At the r²SCAN+U level, a random solid solution of CaV₀.₂₅Sn₀.₇₅O₃ [Pnma, #62] shows a ΔH_mix of 17.1 meV per atom, a regular-solution coefficient of the mixing energy of 0.456 eV per shared site, a net spin moment m_s of 0.00 μB/atom, a density of 5.26 g/cc and a departure of the cell volume from Vegard's law (positive if larger) of 0.3 %.